| formula | symmetry | system | theory | strain normal to the (001) plane [%] |
|---|---|---|---|---|
| Al3BN2P2 | P-4m2 | +0.8% biaxial strain in the (001) plane | HSE06 | -0.853 |
| tetragonal Cl4 O1 W1 | I4 | under biaxial strain of +0.5% in the (001) plane | r2SCAN+rVV10 | -0.118 |
| tetragonal Ag4 In1 Sc5 | P4/mmm | under biaxial strain of +0.75% in the (001) plane | r2SCAN | -0.918 |